DFT results

| compound | space group | functional | remark | E_form [eV atom⁻¹] | measured |
|---|---|---|---|---|---|
| CsLuS2 | R-3m | r²SCAN+rVV10 | - | -2.13 | - |
| Ca2PI | R-3m | BLYP+D3(BJ) | - | -1.91 | - |
| La2Ag4SnGa | R-3m | LDA | - | -0.36 | - |
| NiTe (nickel(II) telluride) | P4/nmm | r²SCAN+rVV10 | - | -0.17 | NiTe (NiAs type, P63/mmc): formation enthalpy = -8.52 kcal/mol (298 K) |
| Cd2SnS4 | Imma | r²SCAN+rVV10 | - | -0.65 | - |
| MgAl2GeN4 | I-4 | vdW-DF-cx | - | -1.21 | - |
| InGaPAs | P3m1 | PBE | doubtful: it includes the strain energy of another functional's geometry | -0.28 | - |
| CsCl-type TaMo | - | r2SCAN | - | -0.20 | - |
| K2SbO2(PO4) | Cmcm | r2SCAN | - | -2.14 | - |
| ThRhGa | P-62m | r²SCAN+rVV10 | - | -0.95 | - |
| LiBeSi | P4/nmm | PBE | - | -0.03 | - |
| LiMgRhZn | F-43m | PBEsol | - | -0.36 | - |
| InBSbP | P3m1 | PBE | - | -0.02 | - |
| CaMg2P2 | P-3m1 | r²SCAN+rVV10 | - | -1.14 | - |
| Mn4B3C | Pm | r2SCAN | - | -0.24 | - |
| Sr3SnS4 | Cmc21 | r2SCAN | - | -1.97 | - |